Calculated properties

DFT-HSE06 predicts that AlAs3AuLi3Zn in C2221, #20 has a calculated direct gap Eg^dir of 1.06 eV, a crystallographic density Dx of 5.58 g/cm³ and a decomposition energy ΔEd (compound minus competing phases) of 28 meV per atom.

DFT-r2SCAN gives rubidium metaborate (RbBO2) in R-3c, #167 a formation energy relative to the convex hull of 0.0 meV per atom, an atomization energy per atom of 5.60 eV atom⁻¹ and a crystallographic density Dx of 3.30 g/cm³.

r²SCAN+rVV10 predicts that TlAgZnSiS4 in I-4 has an enthalpy of formation of -0.64 eV atom⁻¹.

r²SCAN+rVV10 with HSE06 band edges gives thulium on the indium site (Tm_{In}) in ordered InAs0.75P0.25 in Pmm2, #25 (1b position, fractional coordinates 0, 0.5, 0.02, optimal growth conditions for forming the defect) an E_f(q = 0, EF = E_VBM) of 1.74 eV.

DFT-r2SCAN predicts that a neutral Nb-on-Ta antisite (3-fold site) in TaNbC2 in P31m (36-atom cell) has a density of electronic states g(E) within roughly 0.4 eV on either side of the Fermi level of 0.463 states/eV per atom.

r²SCAN+rVV10 gives In3Al3SiS8 in P222 (no spin) an atomic volume of 23.4 A^3/atom.

DFT-r2SCAN predicts that amorphous ZnZrInOx (Zn:Zr:In = 70:22:8) (remark: a learned potential made the glass) has a static dielectric constant of 16.189.

DFT-r2SCAN predicts that MgPd8Te2 in C2/m (remark: metallic, and in good metals electrons carry most of the heat) has a Pugh's ratio B/G of 3.54, a longitudinal speed of sound of 3.84 km s⁻¹, a transverse sound velocity of 1.74 km s⁻¹, a mean sound velocity vm of 1.96 km s⁻¹, a θD of 228 K and a κ_min of 0.62 W/m-K.